First-principles data

According to HSE03, V2InN (R-3m) has a unit cell volume (hexagonal axes) of 155.9 Å³ and a number of atoms in the cell of 12.

At the r2SCAN+SOC level, TaWNb2P4 (Fmm2) shows a unit cell volume (32 atoms) of 496.4 Å³.

According to LDA, stannite Cu2ZnGeSe4 (I-42m) has a conventional cell volume (Z = 2) of 344.1 Å³.

According to HSE06, Cu5In (C2/m) has a unit-cell volume (12 atoms) of 162.9 Å³.

According to r2SCAN+rVV10, orthorhombic Sr$_{3}$PbO$_{4}$ (Amm2, no. 38) has a cell volume of 274.8 Å³ and a number of formula units Z of 2.

According to PET-MAD-S 1.6 (machine-learned potential), monoclinic In$_{4}$AlP$_{3}$SbAs (Pm, no. 6) has a volume of the conventional unit cell of 536.7 Å³ and a number of formula units Z of 2.

At the r2SCAN+rVV10 level, Ca5Bi3O (I4/mcm) shows a unit cell volume (36 atoms) of 1012 Å³.

At the r2SCAN level, TaMo3 (Cmmm) shows a cell volume V (Z = 2) of 129.2 Å³ and a volume per atom of 16.15 Å³.

At the r2SCAN level, monoclinic YScAu$_{4}$ (C2/m, no. 12) shows a unit cell volume (12 atoms) of 235.3 Å³.

At the r2SCAN level, monoclinic calcium thiocyanate (C2/c, no. 15) shows a unit cell volume (Z = 4) of 485.0 Å³.

At the PBEsol level, cubic CoSnSi (F$\bar{4}$3m, no. 216) shows a unit cell volume (12 atoms) of 189.7 Å³ and a volume per atom of 15.81 Å³.

At the PBE level, cubic perovskite SRO shows a volume of the unit cell of 62.44 Å³ and a number of formula units Z of 1.